Computed values

Calculations on P63/mmc Ta4AlC3(0001) on R-3m Sb(0001) with r2SCAN+rVV10 yield a work of separation of 1.87 J/m², a minimum interfacial distance of 2.74 Å and a ΔΦ (Ta4AlC3 relative to Sb) of 0.661 eV.
Calculations on monohydrocalcite (CaCO3·H2O) with r2SCAN+rVV10 shifted to the HSE06 gap yield a direct absorption onset at α = 1 μm⁻¹ of 7.77 eV, a computed E_onset − Eg of 0.35 eV, a direct absorption onset at α = 10 μm⁻¹ of 8.73 eV, an α at 589 nm (direct transitions only) of 0.00 per μm and a η_max of an ideal 0.5 μm thick solar cell (direct transitions only) of 0.0 %.
Calculations on CuFeCr4Se8 [No. 216] (absolute temperature 300 K) with r²SCAN yield a κL of 10 W/m·K, an isotopically pure κph of 10 W/m·K, a κph with boundary scattering for 100 nm grains of 4.6 W/m·K, a thermal diffusivity α (lattice only) of 5.3 mm²/s, a volumetric heat capacity at constant volume of 1.90 MJ/(m³ K) and a heat-capacity-weighted mean anharmonic linewidth relative to frequency (%) of 0.71.
With r2SCAN+rVV10, we obtain for ilmenite-type TiSnO3 [R-3] an E_hull of 27 meV atom⁻¹, a cohesion energy of 5.97 eV per atom, a mass density of 4.69 g/cm^3 and a DFT+SOC formation energy of -2.582 eV per atom.
With r2SCAN+rVV10, we obtain for cerium diantimonide [No. 64] an average Bader volume of Ce of 22.2 Å3 and an average Bader volume of Sb of 32.8 Å3.
Measurements on GaP (zincblende, F-43m) find a defect level below the conduction band of 82.1 meV (for Si, donor) and a defect level below the conduction band of 0.082 eV (for Si, donor). Calculations on Si incorporated on the Ga sublattice in hexagonal gallium phosphide with HSE06 yield a (0/+1) defect level above the top of the valence band of 2.14 eV and a (0/+1) defect level below the bottom of the conduction band of 0.02 eV.
Calculations on Na6Be2O5 [No. 136] with r²SCAN yield a beryllium electric field gradient (Vzz) of 1.25 ×10²¹ V/m², a Be-site field-gradient asymmetry parameter of 0.28, an unsigned quadrupole coupling constant (QCC) of Be of 1.59 MHz and a highest pure quadrupole resonance frequency of beryllium of 0.807 MHz.
Calculations on C24H26Cl2CoN4O16 [No. 2] with r2SCAN+rVV10 shifted to the HSE06 gap yield a static refractive index n(0) of 1.79, an electronic dielectric constant of 3.21, an index of refraction n for 589 nm light of 1.86, an optical anisotropy Δn in the long-wavelength limit of 0.251, a refractive-index anisotropy at 589 nm of 0.287 and an Abbe number (νd) of 11.
With r²SCAN, we obtain for Y2Pt4ZnGe3 [No. 115] an unscreened intraband plasma energy of 4.47 eV, a smallest eigenvalue of the unscreened plasma frequency tensor of 3.29 eV, a lowest plasmon energy of 15.28 eV, a plasmonic quality factor −ε1/ε2 at 633 nm of 0.37, a solar energy absorption of an opaque layer of 42 % and a daylight transmission at 10 nm thickness of 41 %.
With r²SCAN, we obtain for Y4NiSe2S [P2/m] a K0 of 75 GPa.
Calculations on pyrite-type osmium diselenide with r²SCAN yield an abs. cross section per particle volume (small sphere in water, 400–700 nm) of 4.9 μm²/μm³ and an abs. cross section per particle volume (small sphere in water, 700–1350 nm) of 0.39 μm²/μm³.
With r2SCAN with HSE06 band edges, we obtain for interstitial S in Zn3P2S8 [No. 118] (Δμ at the growth limit of lowest defect ΔHf) (remark: further charges may be stable) an E_form at the VBM (q = +2) of 0.12 eV, an E_form at the VBM (q = +1) of 0.69 eV, an E_form at the VBM (q = 0) of 1.23 eV and an E_form at the VBM (q = -2) of 6.61 eV.
Calculations on Y2TaRu5Si2 [No. 127] with r²SCAN yield an average Bader volume of Y of 13.6 Å3, an average Bader volume of Ta of 14.4 Å3, an average Bader volume of Ru of 19.6 Å3 and an average Bader volume of Si of 10.9 Å3.
Calculations on Pd6Cu5P [No. 71] with r²SCAN yield a Pd–P nearest-neighbor distance of 2.42 Å and a Pd–Cu nearest-neighbor distance of 2.51 Å.
With r2SCAN+rVV10, we obtain for P21/c La2Si2O7(011) on top of F-43m SiGe(110) a work of separation of 0.773 J/m², a minimum interfacial distance of 1.70 Å and a dipole potential step across the interface of -2.27 eV.
With HSE06 with spin–orbit coupling, we obtain for p-type carriers in RbInTe2 [No. 140] a maximum S²σ/τ at 300 K of 7.7 ×10¹⁰ W/(m K² s), a maximum S²σ/τ at 600 K of 22 ×10¹⁰ W/(m K² s) and a maximum S²σ/τ at 900 K of 33 ×10¹⁰ W/(m K² s).